First-principles data

Formula, Symmetry, Functional, Result
Ca2Mn2C2N, "C2/m, monoclinic", r2SCAN, Mn–N nearest-neighbor distance 1.84 Å; Mn–C nearest-neighbor distance 1.92 Å; Ca–N nearest-neighbor distance 2.43 Å
titanium vanadium boride (Ti3V2B6), "Cmmm, orthorhombic", r2SCAN, nearest-neighbour B–B distance 1.76 Å; V–B nearest-neighbor distance 2.28 Å; Ti–B nearest-neighbor distance 2.31 Å
Y7Ni2Te2, Imm2, r2SCAN, Y–Ni nearest-neighbor distance 2.80 Å; Y–Te nearest-neighbor distance 3.15 Å
potassium thallium bromide (KTl2Br4), "P2/m, monoclinic", r²SCAN+rVV10, Tl–Br nearest-neighbor distance 2.98 Å; K–Br nearest-neighbor distance 3.23 Å